Simulation summary

When GaB<sub>3</sub>As<sub>4</sub> (P-43m) is calculated with PET-OMat-S (machine-learned potential), the alloy formation enthalpy from the F-43m parent compounds GaAs and BAs is 175.0 meV atom⁻¹.